Calculated properties

Calculations on Ho(CH<sub>3</sub>ON)<sub>2</sub>(HCO<sub>2</sub>)<sub>3</sub> (C2) with hybrid DFT (HSE06) yield an electronic part of the relative permittivity (ε<sub>el</sub>) of 2.48, an index of refraction (n) of 1.58, a linear birefringence of 0.040, a reflectance in the transparent region below the gap of 0.050 and a clamped-ion polarisability of 19.3 Å³ per formula unit.
Calculations on AsS<sub>2</sub>Sr<sub>4</sub> (Cmcm) with r2SCAN+rVV10 yield a number of interstitial electrons per formula unit of 0.32.
With r2SCAN+SOC, we obtain for VSbTe4 (C2/m) a V orbital magnetic moment (spin quantization axis along [0.52 0 1]) of -0.026 Bohr magnetons and a V orbital magnetic moment (spin quantization axis along b) of -0.035 Bohr magnetons.
Calculations on yttrium zirconate (Y<sub>2</sub>Zr<sub>2</sub>O<sub>7</sub>) (P2<sub>1</sub>) with r2SCAN+SOC yield a valence-band spin-splitting energy of 4 meV and a spin-orbit-induced spin splitting in the conduction band of 5 meV.
Calculations on B<sub>2</sub>ClEuO<sub>4</sub> (P-1) with DFT (r2SCAN) yield a μ<sub>0M</sub> of 0.67 T.
Calculations on Al<sub>6</sub>Be<sub>3</sub>GeN<sub>12</sub>Si<sub>2</sub> (Pc) with DFT (r2SCAN) yield a net spin moment of 0.00 μ_B/atom.
Calculations on ScSi<sub>2</sub>Y<sub>3</sub> (Immm) with DFT (r2SCAN) yield a ρλ figure of merit along the worst transport axis of 52.2 ×10⁻¹⁶ Ω m² and a current spin polarization of 38 %.
Calculations on Cl<sub>6</sub>NaRe (R-3) with PET-OMat-S (machine-learned potential) yield a lowest ω<sub>opt</sub>(Γ) (< 0 if imaginary) of 34.15 cm⁻¹.